compound & symmetry & theory & result \\
\hline
RbCe$_2$Br$_8$ & #2 & r2SCAN+U & main component V$_{zz}$ of the EFG tensor at Rb -2.91 ×10²¹ V/m²; rubidium electric field gradient (EFG) asymmetry parameter 0.80; magnitude of the Rb quadrupole coupling constant 9.41 MHz; highest-frequency Rb NQR line 5.18 MHz \\
C$_4$H$_7$CdN$_3$O$_6$S & #2 & r2SCAN+rVV10 & main component V$_{zz}$ of the EFG tensor at Cd -5.55 ×10²¹ V/m²; cadmium electric field gradient (EFG) asymmetry parameter 0.83; main component V$_{zz}$ of the EFG tensor at S 23.0 ×10²¹ V/m²; sulfur electric field gradient (EFG) asymmetry parameter 0.64; magnitude of the S quadrupole coupling constant 38.5 MHz; highest-frequency S NQR line 20.5 MHz \\